Computed values

According to DFT (r2SCAN), tetragonal ZrVGe (P4/nmm) has an EFG tensor eigenvalue V$_{zz}$ for Zr of -3.00 ×10²¹ V/m², a zirconium electric field gradient (EFG) asymmetry parameter of 0.00, a magnitude of e²qQ/h at the Zr site of 12.8 MHz, a highest ν$_{NQR}$(Zr) of 3.83 MHz, an EFG tensor eigenvalue V$_{zz}$ for V of 0.01 ×10²¹ V/m² and an EFG tensor eigenvalue V$_{zz}$ for Ge of -0.70 ×10²¹ V/m².
According to DFT (r2SCAN), orthorhombic MgCu$_2$P$_4$ (Fddd) has a hull distance of 70 meV per atom, an atomisation energy per atom of 3.54 eV/atom and a ρ$_{calc}$ of 3.94 g/cm³.
At the hybrid DFT (HSE06) level, a S-for-O substitution in amorphous TeO$_2$ (averaged over sites) (remark: this method missed its lab check; a learned potential made the glass; often inside a band) shows an unrelaxed charge transition level from E$_{VBM}$, 0 → +1 in the 0 geometry of 0.00 eV and a vertical (Franck–Condon) 0 → +1 transition level below the CBM of 3.93 eV.
At the r²SCAN+rVV10 level, trigonal RbPbInBr$_6$ (P$\bar{3}$1c) shows a formation energy per atom of -1.22 eV/atom.
According to a dielectric-dependent hybrid + SOC, the β-AlGaO3/β-Ga1.5Al0.5O3 interface, (001) orientation, at the in-plane lattice constant of β-Ga1.5Al0.5O3 has a conduction band step from the first layer to the second layer of -0.512 eV, a theoretical energy gap of the first layer of 6.190 eV and a theoretical energy gap of the second layer of 5.547 eV.
At the DFT (r2SCAN) level, rhombohedral Fe$_6$Ga (R$\bar{3}$m) shows a maximum on-site magnetic moment of 2.77 μB, a saturation magnetic polarisation J$_s$ of 2.13 T, a magnitude of the spin polarisation P at the Fermi energy of 22 % and a FM stabilisation energy against the most favourable competing order of 67.6 meV per magnetic atom.
At the DFT (r2SCAN) level, rhombohedral Na$_3$TeO$_3$F$_3$ (R3) shows a mean Bader effective charge Q$_B$ of Na of 0.90 e, a mean Bader effective charge Q$_B$ of Te of 3.44 e, a mean Bader effective charge Q$_B$ of O of -1.27 e and a mean Bader effective charge Q$_B$ of F of -0.77 e.
At the DFT (r2SCAN) level, tetragonal Ir$_3$V$_2$O$_{10}$ (P4$_2$/mnm) (remark: the magnetic order is undecided) shows a maximum on-site magnetic moment of 0.74 μB, a saturation magnetic polarisation J$_s$ of 0.00 T, a magnitude of the spin polarisation P at the Fermi energy of 0.00 % and a FM stabilisation energy against the most favourable competing order of 0.0 meV per magnetic atom.
At the DFT (r2SCAN) level, Pd3Te2 (Cmcm) shows a Drude plasma energy of 4.8 eV, an rms electron speed at E$_F$ of 0.58 ×10⁶ m/s, a total DOS at the Fermi level (both spins) of 0.52 per eV per atom, a λ of 0.74, a λ$_{tr}$ of 0.76 and an energy below which phonons contribute 50% of the transport coupling constant λ$_{tr}$ of 8.8 meV.
At the DFT (r2SCAN) level, orthorhombic VMo$_2$Si (Ama2) shows a lightness (L*) of 82, an a* coordinate in CIELAB color space of 0.00, a CIE 1976 b* coordinate of 2 and a C* (CIELAB color) of 2.
According to HSE06+D3, monoclinic C$_2$H$_{12}$F$_6$N$_6$Ti (C2/m) (+1.2% (001) biaxial strain) has an a-axis length of 12.98 angstrom, a unit cell dimension b of 7.426 angstrom, a cell parameter along the c axis of 6.000 angstrom, a ρ$_{calc}$ of 1.792 g/cm³, an average nearest-neighbor distance of 1.258 angstrom and a minimum distance from Ti to its nearest neighbors of 1.872 angstrom.
At the DFT (r2SCAN) level, orthorhombic ZnTa$_2$O$_6$ (zinc tantalate) (Imm2) shows an optical dielectric constant of 5.10, an ionic dielectric constant of 82.2, a refractive index of 2.26, a refractive index anisotropy (Δn) of 0.142, a below-bandgap Fresnel reflectance of 0.149 and a high-frequency polarizability α$_∞$ of 14.9 Å³ per formula unit.
According to DFT (r2SCAN), HfZrIr4Zn2 (P4/mmm) has a reflectance dip wavelength of 490 nm and a dip reflectance of 35 %.
At the DFT (r2SCAN) level, trigonal CaTaSbO$_6$ (P$\bar{3}$1c) (temperature: 300 K) shows a wavenumber below which vibrational modes carry 50% of the heat current of 58 1/cm and a wavenumber below which vibrational modes carry 90% of the heat current of 172 1/cm.
At the DFT (r2SCAN) level, triclinic Ca$_2$CrN$_3$ (P$\bar{1}$) (temperature: 600 K) shows a frequency at 50% cumulative lattice thermal conductivity for 100 nm grains of 99 1/cm and a frequency at 90% cumulative lattice thermal conductivity for 100 nm grains of 335 1/cm.
According to r²SCAN+U, monoclinic CuSc$_2$B$_4$O$_{10}$ (P2$_1$/c) has a T$_N$ of 1.0 K, a T$_{MFA}$ of 1.7 K, a Weiss constant θ of 0.82 K, a magnon bandwidth of 1.6 meV, a maximum magnon velocity v$_{max}$ of 0.28 km s⁻¹ and a lowest magnon velocity of 0.12 km s⁻¹.
According to hybrid DFT (HSE06), orthorhombic CoTe$_2$O$_5$ (Pnma) has a theoretical minimum direct band gap of 3.73 eV and a theoretical fundamental gap including spin–orbit effects of 3.64 eV.
According to DFT (r2SCAN), the (010) face of orthorhombic Zr$_2$Fe$_2$GeSi (Pmc2$_1$) has a surface energy per unit area of 2.28 J/m^2.
According to DFT (r2SCAN), hexagonal Ru$_9$Co (P$\bar{6}$m2) has a ρ$_{calc}$ of 12.07 g/cm³, an average nearest-neighbor distance of 2.616 angstrom, an a-axis length of 2.699 angstrom, a cell parameter along the c axis of 21.12 angstrom and a Co-site bond length averaged over the 12 nearest neighbours of 2.634 angstrom.
At the DFT (r2SCAN) level, monoclinic Sr$_2$Pd$_3$In$_2$ (C2/m) shows an EFG tensor eigenvalue V$_{zz}$ for Sr of 3.95 ×10²¹ V/m², a strontium electric field gradient (EFG) asymmetry parameter of 0.44, a magnitude of e²qQ/h at the Sr site of 29.2 MHz, a highest ν$_{NQR}$(Sr) of 4.78 MHz, an EFG tensor eigenvalue V$_{zz}$ for In of -3.64 ×10²¹ V/m² and an indium electric field gradient (EFG) asymmetry parameter of 0.42.
According to TASK, rhombohedral Ga$_7$P$_2$As$_3$Sb$_2$ (R3m) has a theoretical energy band gap of 0.37 eV.
At the r²SCAN+rVV10 level, trigonal SrCd$_2$As$_2$ (P$\bar{3}$m1) shows a net spin moment of 0.00 μB per atom.
At the PBEsol+DMFT at 600 K with a fixed double counting level, orthorhombic Lu$_3$Fe$_6$Ge$_2$SiC$_3$ (Cmcm) (double counting: fixed, bands: pbesol, kelvin: 600) shows a spectral weight on magnetic ions normalised to the total at the poorer edge of the DMFT energy gap, assigned 0 if there is no gap or a broad band sets it of 0.00 %.
According to r²SCAN, with independent particles, HoFe2Al (No. 166) (gap: HSE06, wavelength: 365, period: 100, width: 30, height: 150) has a n (film, λ = 365 nm) of 1.91 and a k (film, λ = 365 nm) of 2.48.
According to DFT (r2SCAN), Zr6SnBi (Amm2) has an imaginary part of the interband dielectric function at 0.5 eV of 64, an imaginary part of the interband dielectric function at 0.75 eV of 51, an imaginary part of the interband dielectric function at 1 eV of 42, an imaginary part of the interband dielectric function at 1.25 eV of 28, an imaginary part of the interband dielectric function at 1.5 eV of 25 and an imaginary part of the interband dielectric function at 2 eV of 22.
At the hybrid DFT (HSE06) level, trigonal CsRbNpF$_6$ (P$\bar{3}$1c) shows a theoretical energy band gap of 4.19 eV.
According to HISS, orthorhombic NbAuPd (Cmme) has a theoretical energy band gap of 0.00 eV.
According to DFT (r2SCAN), alpha-gallium sesquioxide (temperature: 600 K) has a size of cubic forces relative to harmonic forces in per cent for classical thermal motion of 18, a percentage contribution of four-phonon processes to the scattering of heat-carrying phonons of 9 and an off-diagonal contribution to lattice thermal conductivity in percent of 11.
According to DFT (r2SCAN), LaScPt2Zn2 (P-3m1) has a reflectance dip wavelength of 490 nm and a dip reflectance of 39 %.
According to DFT (r2SCAN), tetragonal Hf$_2$RuB$_2$ (P4/mbm) has an elastic tensor component C$_{11}$ of 467 GPa, an elastic tensor component C$_{12}$ of 107 GPa, an elastic tensor component C$_{13}$ of 138 GPa, an elastic tensor component C$_{33}$ of 386 GPa, an elastic tensor component C$_{44}$ of 187 GPa and an elastic tensor component C$_{66}$ of 177 GPa.
According to r²SCAN+rVV10, hexagonal RaZrSe$_3$ (P6$_3$/mmc) has a formation energy per atom of -1.89 eV/atom.
According to r²SCAN+rVV10, monoclinic PON$_9$ (P2$_1$/c) has a N–N nearest-neighbor distance of 1.12 angstrom and a NN P–O separation of 1.47 angstrom.